r²SCAN predicts that La2Ti3O9 (space group P-1) has a hole eff. mass (2° from a) of 2.4 mₑ, a m* of holes at 16° from the normal to (001) of 4.5 mₑ and a hole effective mass at 4° from the normal to the ac plane of 25 mₑ.

r²SCAN+rVV10 gives C$_{20}$H$_{22}$Cl$_2$N$_2$O$_6$PdS$_2$ (space group P$\bar{1}$) an effective mass of holes in the a direction of 9.1 mₑ.

r²SCAN+rVV10 gives CsK$_2$TaTe$_4$ (space group I$\bar{4}$2m) a hole effective mass in the ab plane of 0.90 mₑ and a hole effective mass along the c axis of 0.78 mₑ.

r²SCAN+rVV10 gives TiGeSe$_6$ (space group C2/m) a hole eff. mass (b direction) of 0.54 mₑ, a hole effective mass along the c axis of 0.63 mₑ and a m$_h$* normal to the bc plane of 2.5 mₑ.

r²SCAN gives Na$_2$Al$_2$O(BO$_3$)$_2$ (space group Cc) a hole eff. mass (22° from a) of 8.1 mₑ, a hole eff. mass (b direction) of 12 mₑ and an effective mass of holes at an angle of 5° to [101] of 14 mₑ.

r²SCAN gives TlIn(SeO$_4$)$_2$ (space group C2/m) an effective mass of holes at an angle of 18° to [10$\bar{1}$] of 2.6 mₑ, a hole eff. mass (b direction) of 3.1 mₑ and an effective mass of holes at an angle of 17° to [101] of 20 mₑ.

r²SCAN+rVV10 gives CuTeSeCl (space group P21/c) a hole eff. mass (4° from a) of 1.7 mₑ, a hole eff. mass (b direction) of 1.8 mₑ and a m* of holes at 4° from the normal to (001) of 5.6 mₑ.

r²SCAN+rVV10 predicts that KCuZrCl$_6$ (space group P$\bar{3}$1c) has a hole effective mass in the ab plane of 36 mₑ.

r²SCAN+rVV10 gives Sr$_3$Ce$_2$ZrAs$_6$ (space group C2/m) a hole eff. mass (b direction) of 0.77 mₑ, an effective mass of holes in the a direction of 0.78 mₑ and an effective hole mass along the ab-plane normal of 1.3 mₑ.

r²SCAN+U predicts that Rb$_3$V$_2$Cl$_2$F$_5$ (space group I4/mmm) has a hole effective mass in the ab plane of 37 mₑ.

r²SCAN+rVV10 predicts that K$_3$LiCe$_2$S$_6$ (space group C2/m) has a hole eff. mass (2° from a) of 2.5 mₑ, a hole eff. mass (b direction) of 2.7 mₑ and a m* of holes at 2° from the normal to (001) of 24 mₑ.

r²SCAN predicts that Na$_2$NiVS$_4$ (space group P$\bar{1}$) has a hole eff. mass (3° from a) of 1.4 mₑ and a hole effective mass at 4° from the normal to the ac plane of 1.9 mₑ.

r²SCAN+U+rVV10 gives Rb$_2$NaTiCl$_6$ (space group C2/m) a hole eff. mass (b direction) of 43 mₑ.

r²SCAN+rVV10 gives BeIn$_2$Se$_4$ (space group I$\bar{4}$) a hole effective mass in the ab plane of 0.60 mₑ and a hole effective mass along the c axis of 0.82 mₑ.

r²SCAN+rVV10 predicts that Na$_2$Si$_2$Se$_5$ (space group Cmcm) has a hole effective mass along the c axis of 0.59 mₑ, an effective mass of holes in the a direction of 2.4 mₑ and a hole eff. mass (b direction) of 3.5 mₑ.

r²SCAN+rVV10 gives CuAl$_5$Te$_8$ (space group P$\bar{4}$2m) a hole effective mass in the ab plane of 0.60 mₑ and a hole effective mass along the c axis of 21 mₑ.

r²SCAN+rVV10 predicts that InSb$_2$S$_4$F (space group C2/m) has a m* of holes at 6° from the normal to (100) of 0.93 mₑ, a hole eff. mass (b direction) of 1.5 mₑ and an effective mass of holes at 6° to the c-axis of 3.1 mₑ.

r²SCAN+U predicts that Bi$_2$MnCrO$_6$ (space group P1) has a m* of holes at 13° from the normal to (001) of 1.8 mₑ, an effective mass of holes at an angle of 23° to [110] of 2.8 mₑ and an effective mass of holes at an angle of 18° to [1$\bar{1}$0] of 3.5 mₑ.

r²SCAN gives KBr$_2$F$_{11}$ (space group I4/mcm) a hole effective mass in the ab plane of 41 mₑ and a hole effective mass along the c axis of 38 mₑ.

r²SCAN gives alpha-Rb$_2$Al$_2$O(BO$_3$)$_2$ a m* of holes at 11° from the normal to (100) of 22 mₑ.

r²SCAN+rVV10 gives Rb$_4$Pm$_3$HoS$_8$ (space group R$\bar{3}$m) a hole effective mass in the ab plane of 0.65 mₑ and a hole effective mass along the c axis of 4.0 mₑ.

r²SCAN+rVV10 gives Ti$_2$N$_2$BrCl (space group Pmm2) an effective mass of holes in the a direction of 0.21 mₑ and a hole eff. mass (b direction) of 0.32 mₑ.

r²SCAN predicts that RbCaZrF$_7$ (space group Cmcm) has a hole eff. mass (b direction) of 4.6 mₑ and an effective mass of holes in the a direction of 12 mₑ.

r²SCAN+U gives Cu$_2$MnF$_8$ (space group I$\bar{4}$2m) a hole effective mass in the ab plane of 1.2 mₑ.